| formula | symmetry | method | result |
|---|---|---|---|
| La2Hf2O7 pyrochlore | - | r2SCAN+SOC | valence-band spin-orbit splitting ΔSO 0.19 eV; valence-band spin splitting Δv 0.00 meV; linear-in-k valence-band spin-splitting parameter 0.00 eV Å; conduction-band spin splitting Δc 0.00 meV; coefficient α of the linear-in-k spin splitting in the conduction band 0.00 eV Å |
| Li3InAs2 | Ibam | r2SCAN+SOC | valence-band spin-orbit splitting ΔSO 0.27 eV; valence-band spin splitting Δv 0.00 meV; linear-in-k valence-band spin-splitting parameter 0.00 eV Å; conduction-band spin splitting Δc 0.00 meV; coefficient α of the linear-in-k spin splitting in the conduction band 0.00 eV Å |
| SrF2 | P-62m | r2SCAN+SOC | valence-band spin-orbit splitting ΔSO 0.087 eV; valence-band spin splitting Δv 0.00 meV; conduction-band spin splitting Δc 0.00 meV |